Simulation summary

Calculations on PdRhCo3 (Cmmm) with PBEsol yield an average distance between Pd and its 12 nearest neighbours of 2.647 Å.